As2Sb2Se3 [R-3m, no. 166]; optB86b-vdW; cell volume V (hexagonal axes): 530.2 Å³; number of formula units Z: 3
Ag2PtY3 [P4/mmm, no. 123]; r2SCAN; volume of the unit cell (Z = 1): 137.3 Å³
SrAuSi3 [I4mm]; HSE06; unit cell volume: 193.8 Å³; number of formula units Z: 2; volume per atom: 19.38 Å³
ordered SnS0.25Se0.25Te0.5 [Pm, no. 6]; MACE-MPA-0 (machine-learned potential) (remark: doubtful: it relaxed to a cell whose proportions differ from the given one's by over 8%); cell volume V: 247.3 Å³; number of atoms in the cell: 8; volume per atom: 30.91 Å³
As2Cd4I3 [Pa-3, no. 205]; HSE06; cell volume V: 2295 Å³; number of atoms in the cell: 72
Al2NiTa [Fm-3m, no. 225]; MACE-MPA-0 (machine-learned potential); conventional cell volume: 227.4 Å³; number of formula units Z: 4; volume per atom: 14.21 Å³
molybdenum mononitride [P6_3/mmc, no. 194]; MS2; unit cell volume (8 atoms): 79.81 Å³
BaGaPdSr [R3m, no. 160]; LDA; unit cell volume (hexagonal axes): 399.6 Å³; number of atoms in the cell: 12
CaF6LuNa [P3, no. 143]; SevenNet-0 (machine-learned potential); unit cell volume (Z = 1): 110.0 Å³
BaO2PdSeSr [I4/mmm, no. 139]; vdW-DF3-opt1; unit-cell volume: 474.5 Å³; number of atoms in the cell: 24; volume per atom: 19.77 Å³
SSeTeZn3 [P3m1, no. 156]; PET-OMAD-S+D3(BJ) (machine-learned potential); conventional cell volume (6 atoms): 134.0 Å³; volume per atom: 22.33 Å³
LiN2Tc [I-42d, no. 122]; r2SCAN; unit cell volume (Z = 4): 192.6 Å³